Simulation summary

BiNiTe [Pmn2_1, no. 31] was studied in r2SCAN meta-GGA, where its colour CIELAB (L*) equals 81, its colour CIELAB (a*) equals -1, its colour CIELAB (b*) equals 1 and its colour CIELAB (C*) equals 2. Within r2SCAN meta-GGA, Pt5PbSi [P4/mmm, no. 123] is found to have a colour CIELAB (L*) of 83, a colour CIELAB (a*) of 1, a colour CIELAB (b*) of 0.00 and a colour CIELAB (C*) of 1. Ti6RhSn2 [P-62m, no. 189] was studied in r2SCAN meta-GGA, where its colour CIELAB (L*) equals 76, its colour CIELAB (a*) equals 2, its colour CIELAB (b*) equals 3 and its colour CIELAB (C*) equals 4. ScMgSn [P6_3/mmc, no. 194] was studied in r2SCAN meta-GGA, where its colour CIELAB (L*) equals 72, its colour CIELAB (a*) equals 1, its colour CIELAB (b*) equals -1 and its colour CIELAB (C*) equals 2. Within r2SCAN+rVV10, In5Ga2Bi2 [Cmce, no. 64] is found to have a colour CIELAB (L*) of 92, a colour CIELAB (a*) of 0.00, a colour CIELAB (b*) of 1 and a colour CIELAB (C*) of 1. Within r2SCAN meta-GGA, manganese aluminum [Pmma, no. 51] is found to have a colour CIELAB (L*) of 79, a colour CIELAB (a*) of 4, a colour CIELAB (b*) of 5 and a colour CIELAB (C*) of 6. Within r2SCAN meta-GGA, Y2RhIr [Fm-3m, no. 225] is found to have a colour CIELAB (L*) of 77, a colour CIELAB (a*) of 5, a colour CIELAB (b*) of 23 and a colour CIELAB (C*) of 24. CoIrSn4 [P4/mmm, no. 123] was studied in r2SCAN meta-GGA, where its colour CIELAB (L*) equals 77, its colour CIELAB (a*) equals -5, its colour CIELAB (b*) equals 3 and its colour CIELAB (C*) equals 6. Within r2SCAN meta-GGA, La6Mg23P [Fm-3m, no. 225] is found to have a colour CIELAB (L*) of 86, a colour CIELAB (a*) of -1, a colour CIELAB (b*) of 9 and a colour CIELAB (C*) of 9. LaNi2Ga2 [P4/nmm] was studied in r2SCAN meta-GGA, where its colour CIELAB (L*) equals 80, its colour CIELAB (a*) equals 1, its colour CIELAB (b*) equals 9 and its colour CIELAB (C*) equals 9. Within r2SCAN meta-GGA, Ce2TiReN6 [P21/c] is found to have a colour CIELAB (L*) of 74, a colour CIELAB (a*) of -1, a colour CIELAB (b*) of 4 and a colour CIELAB (C*) of 4. Ca3Zn9Ge2 [Immm, no. 71] was studied in r2SCAN meta-GGA, where its colour CIELAB (L*) equals 85, its colour CIELAB (a*) equals -2, its colour CIELAB (b*) equals 5 and its colour CIELAB (C*) equals 5. Ti3Fe4Al [P4/mmm, no. 123] was studied in r2SCAN meta-GGA, where its colour CIELAB (L*) equals 80, its colour CIELAB (a*) equals -1, its colour CIELAB (b*) equals -2 and its colour CIELAB (C*) equals 2. Within r2SCAN meta-GGA, Ru3IrGa4 [Pmmm] is found to have a colour CIELAB (L*) of 66, a colour CIELAB (a*) of -4, a colour CIELAB (b*) of -9 and a colour CIELAB (C*) of 10. Within r2SCAN meta-GGA, NbRuRhPt [Pmmm, no. 47] is found to have a colour CIELAB (L*) of 85, a colour CIELAB (a*) of 0.00, a colour CIELAB (b*) of 1 and a colour CIELAB (C*) of 1. Within r2SCAN+rVV10, CaLa5Se6 [C2/m] is found to have a colour CIELAB (L*) of 53, a colour CIELAB (a*) of -8, a colour CIELAB (b*) of 19 and a colour CIELAB (C*) of 21. Mg5InGa [C2/c, no. 15] was studied in r2SCAN meta-GGA, where its colour CIELAB (L*) equals 93, its colour CIELAB (a*) equals 0.00, its colour CIELAB (b*) equals -1 and its colour CIELAB (C*) equals 1. Within r2SCAN meta-GGA, Sc4CuC2S [P-6m2] is found to have a colour CIELAB (L*) of 74, a colour CIELAB (a*) of -3, a colour CIELAB (b*) of -3 and a colour CIELAB (C*) of 4. Within r2SCAN meta-GGA, Cu5S4 [I-42m, no. 121] is found to have a colour CIELAB (L*) of 47, a colour CIELAB (a*) of 54, a colour CIELAB (b*) of -6 and a colour CIELAB (C*) of 55. Within r2SCAN meta-GGA, MoPd3 [R-3m, no. 166] is found to have a colour CIELAB (L*) of 87, a colour CIELAB (a*) of 0.00, a colour CIELAB (b*) of 1 and a colour CIELAB (C*) of 1. FeIr5Al4 [P4/mmm] was studied in r2SCAN meta-GGA, where its colour CIELAB (L*) equals 73, its colour CIELAB (a*) equals 2, its colour CIELAB (b*) equals -1 and its colour CIELAB (C*) equals 2. Mg2Pd2In [R-3m, no. 166] was studied in r2SCAN meta-GGA, where its colour CIELAB (L*) equals 77, its colour CIELAB (a*) equals 13, its colour CIELAB (b*) equals 16 and its colour CIELAB (C*) equals 20. Within r2SCAN+rVV10, Sn6PTe3S2 [C2/m, no. 12] is found to have a colour CIELAB (L*) of 86, a colour CIELAB (a*) of 0.00, a colour CIELAB (b*) of 1 and a colour CIELAB (C*) of 1. Ba2NiCuSb2 [P-6m2, no. 187] was studied in r2SCAN+rVV10, where its colour CIELAB (L*) equals 67, its colour CIELAB (a*) equals -2, its colour CIELAB (b*) equals 14 and its colour CIELAB (C*) equals 15. Within r2SCAN meta-GGA, ScPd2Zn3 [P6/mmm, no. 191] is found to have a colour CIELAB (L*) of 74, a colour CIELAB (a*) of 10, a colour CIELAB (b*) of 1 and a colour CIELAB (C*) of 10. Within r2SCAN meta-GGA, BaMgInGe2 [I-4m2, no. 119] is found to have a colour CIELAB (L*) of 77, a colour CIELAB (a*) of -2, a colour CIELAB (b*) of -5 and a colour CIELAB (C*) of 5. BaSrAuGe2Si [Fmmm, no. 69] was studied in r2SCAN meta-GGA, where its colour CIELAB (L*) equals 72, its colour CIELAB (a*) equals -2, its colour CIELAB (b*) equals 4 and its colour CIELAB (C*) equals 5. Ni6RhIr [P-6m2, no. 187] was studied in r2SCAN meta-GGA, where its colour CIELAB (L*) equals 86, its colour CIELAB (a*) equals 0.00, its colour CIELAB (b*) equals 1 and its colour CIELAB (C*) equals 1. Within r2SCAN meta-GGA, IrGa2 [Cmcm] is found to have a colour CIELAB (L*) of 71, a colour CIELAB (a*) of 2, a colour CIELAB (b*) of -1 and a colour CIELAB (C*) of 2. Within r2SCAN meta-GGA, LaRhAl2 [Cmcm, no. 63] is found to have a colour CIELAB (L*) of 77, a colour CIELAB (a*) of 3, a colour CIELAB (b*) of 3 and a colour CIELAB (C*) of 4. Within r2SCAN meta-GGA, Y2Ga3Sn [Pmm2, no. 25] is found to have a colour CIELAB (L*) of 82, a colour CIELAB (a*) of 1, a colour CIELAB (b*) of 10 and a colour CIELAB (C*) of 10. BiGaSbO6 [P-31c, no. 163] was studied in r2SCAN meta-GGA, where its colour CIELAB (L*) equals 50, its colour CIELAB (a*) equals -10, its colour CIELAB (b*) equals 4 and its colour CIELAB (C*) equals 10.